First-principles data

## ScSrGe (No. 129)
DFT-r2SCAN results
worst-axis ρ0λ: 574 ×10⁻¹⁶ Ω m²
spin polarisation of the current: 96 %

## SnGe2F8 (C2/m), holes
r2SCAN + SOC results
thermopower at 900 K for a doping level of 1e+18 cm⁻³: 808 μV/K
thermopower at 900 K for a doping level of 1e+19 cm⁻³: 609 μV/K
thermopower at 900 K for a doping level of 1e+20 cm⁻³: 411 μV/K
thermopower at 900 K for a doping level of 1e+21 cm⁻³: 211 μV/K